| Crystal | Space group | Method | Enthalpy of formation [eV per atom] |
|---|---|---|---|
| CaPdGa2Al4 | P4/mmm, #123 | DFT (r2SCAN) | -0.5 |